Simulation summary

- Sr2RhAuN (P4/mmm, no. 123): PBEsol+DMFT electronic heat capacity coefficient γ 4.245 mJ/(mol K²)
- Cu4SSeTe2 (P3m1, no. 156), +2% biaxial strain in the (10-10) plane: PBEsol+DMFT electronic heat capacity coefficient γ 12.688 mJ/(mol K²)
- Rh8Pd (100) surface (I4/mmm, no. 139), 8.0 Å film: PBEsol+DMFT electronic heat capacity coefficient γ 48.924 mJ/(mol K²)
- Ru2Ni (Cmcm, no. 63): PBEsol+DMFT electronic heat capacity coefficient γ 9.870 mJ/(mol K²)
- NiSn2 (Fm-3m, no. 225): PBEsol+DMFT (remark: doubtful: the k-mesh, or the interpolation on it, may be too coarse) electronic heat capacity coefficient γ 3.252 mJ/(mol K²)
- NiP2 (Pnnm, no. 58), on the lattice of NiAs2: PBEsol+DMFT electronic heat capacity coefficient γ 3.540 mJ/(mol K²)
- TaNb2Si2 (P4/mbm, no. 127): PBEsol+DMFT electronic heat capacity coefficient γ 8.425 mJ/(mol K²)
- Pd9Ni2Au (P4/mmm, no. 123), at 3 GPa: PBEsol+DMFT electronic heat capacity coefficient γ 48.95 mJ/(mol K²)
- MgRuO4F (C2/m, no. 12): PBEsol+DMFT electronic heat capacity coefficient γ 15.932 mJ/(mol K²)
- Ti3WRu2, (110) slab, about 9 Å thick, with Ir for the outermost Ru: PBEsol+DMFT electronic heat capacity coefficient γ 13.500 mJ/(mol K²)
- LuNi2Si2 (I4/mmm): PBEsol+DMFT electronic heat capacity coefficient γ 8.095 mJ/(mol K²)
- BaFe2C2 (I4/mmm, no. 139), -3% biaxial strain in the (001) plane: PBEsol+DMFT electronic heat capacity coefficient γ 14.155 mJ/(mol K²)
- Ti2WC2 (R3m, no. 160): PBEsol+DMFT electronic heat capacity coefficient γ 3.505 mJ/(mol K²)
- TiNi2Si2 (I4/mmm), at 10 GPa: PBEsol+DMFT electronic heat capacity coefficient γ 9.245 mJ/(mol K²)
- ZrNbSiC (P-6m2, no. 187), on the lattice of ZrNbAlC: PBEsol+DMFT electronic heat capacity coefficient γ 4.544 mJ/(mol K²)
- Pt3Pd4 (R3), on the lattice of Pt3Ni4: PBEsol+DMFT electronic heat capacity coefficient γ 25.641 mJ/(mol K²)
- TiNiCuAl (F-43m, no. 216): PBEsol+DMFT electronic heat capacity coefficient γ 5.496 mJ/(mol K²)
- VSn2PtSe8 (P3m1), +1.6% uniaxial strain along [0001]: PBEsol+DMFT electronic heat capacity coefficient γ 59.18 mJ/(mol K²)
- Rh2NiGe (110) surface (Fm-3m, no. 225), 8.3 Å film: PBEsol+DMFT electronic heat capacity coefficient γ 28.984 mJ/(mol K²)
- Mn5CoNi (R3m, no. 160): PBEsol+DMFT electronic heat capacity coefficient γ 38.829 mJ/(mol K²)
- FeCd6 (Cmcm): PBEsol+DMFT electronic heat capacity coefficient γ 52.395 mJ/(mol K²)
- MoCoNi3 (Cm): PBEsol+DMFT electronic heat capacity coefficient γ 19.195 mJ/(mol K²)
- ZrMnIr (Imma, no. 74): PBEsol+DMFT electronic heat capacity coefficient γ 24.975 mJ/(mol K²)
- NiCo3B2 (Fmm2, no. 42): PBEsol+DMFT electronic heat capacity coefficient γ 31.542 mJ/(mol K²)
- Nb5WSn2 (P-4m2, no. 115): PBEsol+DMFT electronic heat capacity coefficient γ 24.664 mJ/(mol K²)
- ScNi2Pt2Au (Imm2, no. 44): PBEsol+DMFT electronic heat capacity coefficient γ 18.078 mJ/(mol K²)
- Hf2NiAl3 (R-3m, no. 166): PBEsol+DMFT electronic heat capacity coefficient γ 10.956 mJ/(mol K²)
- Nb3WCN2 (Imm2, no. 44): PBEsol+DMFT electronic heat capacity coefficient γ 6.440 mJ/(mol K²)
- YCoC2 (Amm2, no. 38): PBEsol+DMFT electronic heat capacity coefficient γ 4.712 mJ/(mol K²)
- RuPtNiAl3 (P4mm, no. 99): PBEsol+DMFT electronic heat capacity coefficient γ 4.176 mJ/(mol K²)
- Cr2Mn, (0001) slab, about 12 Å thick ({111} on the underlying cubic axes), with Mo for the outermost Cr: PBEsol+DMFT electronic heat capacity coefficient γ 19.800 mJ/(mol K²)
- CoNi2, (0001) slab, about 12 Å thick ({111} on the underlying cubic axes): PBEsol+DMFT electronic heat capacity coefficient γ 68.67 mJ/(mol K²)